r²SCAN predicts that TiRhPt6BeSi (space group Cmmm) has a unit cell volume of 572.8 Å³ and a number of formula units Z of 4. r²SCAN gives RaIn4Te7 (space group Pc) a unit cell volume (24 atoms) of 943.4 Å³. HISS gives Hf4TiZn5 (space group P4/mmm) a unit cell volume of 173.2 Å³, a number of formula units Z of 1 and a volume per atom of 17.32 Å³. DFT-LDA predicts that Hg2OTe (space group I-42d) has a unit cell volume (16 atoms) of 380.9 Å³. rVV10 predicts that FePS3 (space group C2/m) (remark: not the ground state) has a unit cell volume (20 atoms) of 391.5 Å³. PET-OMat-S (machine-learned potential) predicts that Mg2YAu2 (space group I4/mmm) has a unit cell volume (Z = 2) of 217.4 Å³ and a volume per atom of 21.74 Å³. r2SCAN+rVV10 gives tetragonal GeS2 (space group I-42d) a unit cell volume of 279.6 Å³, a number of atoms in the cell of 12 and a volume per atom of 23.30 Å³. r²SCAN predicts that Ti3Nb3Pt2 (space group R32) has a unit cell volume (hexagonal axes, Z = 3) of 396.5 Å³ and a volume per atom of 16.52 Å³. r²SCAN predicts that Nb3WMo3 (space group R3m) has a unit cell volume (hexagonal axes, 21 atoms) of 359.4 Å³. r²SCAN gives Fe2CrVO6 (space group R3) a unit cell volume (hexagonal axes, Z = 6) of 594.0 Å³ and a volume per atom of 9.900 Å³. GGA-PBEsol gives Ca5Pt4 (space group C2/m) a unit cell volume (18 atoms) of 420.0 Å³. r²SCAN predicts that Zr2MnRh (space group P4/mmm) has a unit cell volume (Z = 1) of 71.72 Å³. GGA-PBE gives Zr2FeCo3 (space group R-3m) a unit cell volume (hexagonal axes) of 250.6 Å³, a number of formula units Z of 3 and a volume per atom of 13.92 Å³. EAM (force field) gives TiAl5 (space group Cmmm) (remark: doubtful: it relaxed to a cell whose proportions differ from the given one's by over 8%) a unit cell volume (12 atoms) of 198.0 Å³. r2SCAN+rVV10 predicts that Cs6Br7 (space group P2/m) has a unit cell volume of 1032 Å³ and a number of atoms in the cell of 26. r²SCAN predicts that Ge3Si7 (space group R3m) has a unit cell volume (hexagonal axes) of 625.2 Å³ and a number of formula units Z of 3. r2SCAN+rVV10 gives Ba3GeS5 (space group Pnma) a unit cell volume of 987.1 Å³ and a number of atoms in the cell of 36. PET-OMat-S (machine-learned potential) gives CoNi2Cd (space group P4/mmm) a unit cell volume of 52.18 Å³ and a number of formula units Z of 1. GGA-PBEsol predicts that LaSc2RuO6 (space group R3) has a unit cell volume (hexagonal axes) of 370.8 Å³, a number of formula units Z of 3 and a volume per atom of 12.36 Å³. BEEF-vdW gives Cu3AsS4 (space group P-43m) a unit cell volume (Z = 1) of 154.0 Å³ and a volume per atom of 19.25 Å³. SCAN+rVV10 gives rhombohedral Sb2Te3 a unit cell volume (hexagonal axes) of 484.4 Å³ and a number of formula units Z of 3. MACE-MPA-0 (machine-learned potential) gives RhCuAg7 (space group Imm2) a unit cell volume (18 atoms) of 304.6 Å³ and a volume per atom of 16.92 Å³. SevenNet-l3i5 (machine-learned potential) gives CoWP (space group Pnma) a unit cell volume of 147.5 Å³ and a number of atoms in the cell of 12. r2SCAN+rVV10 predicts that C10H4F2O2S (space group Pnma) has a unit cell volume (76 atoms) of 828.0 Å³ and a volume per atom of 10.89 Å³. r2SCAN+U predicts that Rb2FeCl6 (space group Fm-3m) has a unit cell volume of 967.0 Å³ and a number of formula units Z of 4. r²SCAN predicts that LiMoAlSi (space group F-43m) has a unit cell volume (Z = 4) of 221.0 Å³ and a volume per atom of 13.81 Å³. PET-OMat-S (machine-learned potential) gives Ca2Rh3 (space group Immm) a unit cell volume (Z = 2) of 205.5 Å³ and a volume per atom of 20.55 Å³. rVV10 predicts that C13H16Ru (space group P-1) has a unit cell volume (Z = 2) of 499.1 Å³ and a volume per atom of 8.319 Å³. GGA-PBE predicts that Na2CO3 (space group P63/mmc) has a unit cell volume of 153.0 Å³ and a number of atoms in the cell of 12. MACE-MPA-0 (machine-learned potential) predicts that Zn2SnHfO6 (space group R3) has a unit cell volume (hexagonal axes, Z = 3) of 357.4 Å³ and a volume per atom of 11.91 Å³. r2SCAN+rVV10 predicts that CdI2-type SiS2 has a unit cell volume of 54.93 Å³ and a number of atoms in the cell of 3. r2SCAN+rVV10 gives WFeBi2 (space group C2/m) a unit cell volume of 362.9 Å³ and a number of formula units Z of 4.